| crystal | space group | case | method | remark | result |
|---|---|---|---|---|---|
| LuWO4 | P2/c | +1.6% biaxial strain in the (010) plane | r2SCAN+D3(BJ) | - | computed energy gap 0.00 eV |
| LiCm2IrO6 | P21/c | - | r2SCAN meta-GGA | - | Li-site field-gradient asymmetry parameter 0.99; absolute value of eQV_zz/h at the lithium nucleus 0.088 MHz; maximum lithium nuclear quadrupole resonance (NQR) frequency 0.051 MHz |
| AgZnF5 | C2/c | - | HSE06 hybrid DFT | - | computed min. direct gap 1.86 eV; computed energy gap including spin-orbit interaction 1.49 eV |
| barium silver oxide BaAg2O2 | I41/amd | Ag antisite on the Ba site (Ag_{Ba}), equilibrated with the crystal's decomposition phases | r2SCAN with HSE06 band edges | further charges may be stable | defect formation energy ΔHD,q (q = -1, EF = EV) 1.79 eV; defect formation energy ΔHD,q (q = -2, EF = EV) 4.76 eV; defect formation energy ΔHD,q (q = -3, EF = EV) 7.57 eV |
| Ta3N5(001) on a Si2N2O(110) substrate | - | - | r2SCAN+rVV10 | - | work per unit area to separate the interface into two free surfaces 2.61 J/m²; smallest cross-interface atomic separation 1.70 Å; interface dipole -1.36 eV |
| ZnSe(100) on an InGaP2(001) [zincblende (100)] substrate, lattice match 4 | - | - | r2SCAN+rVV10 | - | min. cross-interface atomic distance 2.32 Å |
| intermetallic Cu3Zn2Al8 | Cmmm | - | r2SCAN meta-GGA | - | ratio of absorption cross-section to particle volume for a small sphere suspended in water at wavelengths of 400 to 700 nm 7.3 μm²/μm³; ratio of absorption cross-section to particle volume for a small sphere suspended in water at wavelengths of 700 to 1350 nm 4.4 μm²/μm³ |
| CoInGaO4 | Imma | - | r2SCAN+U | - | average electron effective mass 0.27 m₀ |
| tin antimonide SnSb7 | Pm | Mössbauer hyperfine parameters of 121Sb | r2SCAN+rVV10 | - | average isomer shift relative to InSb -2.36 mm/s |
| cesium silver bromide CsAg3Br6 | P1 | - | r2SCAN+rVV10 | - | D(EF) 0.11 per eV per atom |
| C11H18O4 | P-1 | - | r2SCAN+rVV10 shifted to the HSE06 gap | - | principal refractive index at 589 nm (13° from a) 1.56; index of refraction at 589 nm along a principal axis tilted 53° from b 1.59; n(589 nm) at 37° from c 1.62 |
| zinc iron molybdenum oxide Zn3Fe4Mo6O24 | P-1 | - | r2SCAN+U | - | average electron effective mass 6.40 m₀ |
| Ca5AuSi2 | Fmmm | Hf substituting for Ca (site 2 of 3), 1 in 20 | HSE06 hybrid DFT | - | electronic DOS in a window of about ±0.4 eV centered on the Fermi energy 0.428 states/eV per atom |
| intermetallic CrPd6Au5 | P2/m | - | r2SCAN meta-GGA | - | elastic tensor component C11 243 GPa; elastic tensor component C12 146 GPa; elastic tensor component C13 111 GPa; elastic tensor component C22 216 GPa; elastic tensor component C23 132 GPa; elastic tensor component C33 254 GPa |
| orthorhombic platinum monogermanide | - | - | r2SCAN meta-GGA | - | worst-axis resistivity scaling figure of merit ρ0 × λ 21.0 ×10⁻¹⁶ Ω m² |
| Rh6InGa5 | Cmmm | - | r2SCAN meta-GGA | - | λ at the reflectance dip 400 nm; dip reflectivity R_dip 42 % |
| ordered Sn1.5Si1.5N4 | C2 | uniaxial strain ε = +1.5% along [001] | r2SCAN meta-GGA | doubtful | harmonic mean of the directional hole effective masses 1.542 m₀ |
| intermetallic V2MoPd | P4/nmm | - | r2SCAN+D3(BJ) | - | average volume per atom 14.0 Å³/atom |
| calcium palladium antimonide CaPd5Sb3 | Cmcm | - | r2SCAN meta-GGA | - | reflectivity for light of wavelength 450 nm 45 %; reflectivity for light of wavelength 550 nm 56 %; reflectivity for light of wavelength 633 nm 60 %; reflectivity for light of wavelength 650 nm 61 % |
| rubidium indium plutonium sulfide Rb3InPu3S8 | R-3m | - | r2SCAN+rVV10 | - | EFG tensor eigenvalue Vzz for Rb -6.24 ×10²¹ V/m²; Rb-site field-gradient asymmetry parameter 0.41; absolute value of eQV_zz/h at the rubidium nucleus 20.1 MHz; maximum rubidium nuclear quadrupole resonance (NQR) frequency 10.3 MHz; EFG tensor eigenvalue Vzz for In 0.53 ×10²¹ V/m²; In-site field-gradient asymmetry parameter 0.00 |
| YAlCO | P63mc | - | MACE-MPA-0+D3(BJ) (machine-learned potential) | without LO-TO splitting | highest optical phonon frequency at Γ 677 cm⁻¹ |
| TiIr2In | I4/mmm | - | HSE06 hybrid DFT | - | enthalpy of formation -0.76 eV per atom |
| C6H12N2O7Te | P-1 | - | r2SCAN+rVV10 | - | mean C Bader volume 8.9 Å3; mean H Bader volume 3.2 Å3; mean O Bader volume 16.9 Å3; mean N Bader volume 15.3 Å3; mean Te Bader volume 8.4 Å3 |
| Cr8SnMo7F48 | R-3 | - | r2SCAN+U | - | modulus of rigidity 30 GPa; Young's modulus E 67 GPa |
| scandium protactinium vanadium oxide ScPaV2O8 | I-4 | - | r2SCAN meta-GGA | - | mean Bader charge on scandium atoms 2.17 e; mean Bader charge on protactinium atoms 3.04 e; mean Bader charge on vanadium atoms 2.16 e; mean Bader charge on oxygen atoms -1.19 e |
| intermetallic CrFeRh2 | Pmmm | - | r2SCAN with spin–orbit coupling | - | magnetocrystalline anisotropy coefficient 0.61 MJ/m³; MCA energy 0.10 meV per magnetic atom |
| C6I2F4 | P21/c | - | r2SCAN+rVV10 shifted to the HSE06 gap | - | n(0) 1.86; clamped-ion dielectric permittivity ε(∞) 3.48; index of refraction n for 589 nm light 1.92; long-wavelength Δn 0.367; 589 nm birefringence 0.413; Abbe coefficient 21 |
| HfPt7Ge2 | I4/mmm | - | r2SCAN meta-GGA | - | ħω_p (intraband, unscreened) 4.26 eV; unscreened plasma energy (minimum over polarisation directions) 3.87 eV; ħω of the lowest plasmon 21.15 eV; fraction of incident sunlight absorbed by an opaque specimen 44 %; light transmittance τv of a 10 nm layer 14 %; spectral extent of optical hyperbolicity 0.00 eV |
| strontium copper phosphide SrCu4P2 | P42/mnm | - | r2SCAN meta-GGA | - | reflectivity for light of wavelength 450 nm 42 %; reflectivity for light of wavelength 550 nm 48 %; reflectivity for light of wavelength 633 nm 47 %; reflectivity for light of wavelength 650 nm 46 % |
| MgMnPt4Au2N2 | I4/mmm | - | PET-OMat-S (machine-learned potential) | not the ground state | lowest zone-center optical phonon frequency (negative if imaginary) 43.70 cm⁻¹ |
| BeZnGe2As4 | I-4 | - | DFT (PBEsol) | - | harmonic mean of the directional hole effective masses 0.124 m₀; G_VRH 46.18 GPa; aggregate Young's modulus Y (VRH) 114.1 GPa; elastic modulus C11 114.4 GPa; elastic modulus C12 50.70 GPa |
| intermetallic Ca2Pd2Au | Immm | - | r2SCAN meta-GGA | - | N(EF) with SOC 0.31 per eV per atom |